Calculated properties

Task: estimate the r2SCAN+rVV10 result for PdHg2KBr8 (P-1, triclinic).
Answer: volume of the unit cell 357.1 Å³ and number of formula units Z 1

Task: estimate the PET-MAD-S 1.6 (machine-learned potential) result for Sn (tin) (Pm-3m, cubic).
Answer: volume of the unit cell 28.62 Å³ and number of atoms in the cell 1